| crystal | space group | theory | Ba RMS displacement per axis at 0 K [Å] | Al RMS displacement per axis at 0 K [Å] | Ge RMS displacement per axis at 0 K [Å] | F RMS displacement per axis at 0 K [Å] |
|---|---|---|---|---|---|---|
| BaAlGeF | P4/nmm | r2SCAN meta-GGA | 0.039 | 0.055 | 0.043 | 0.065 |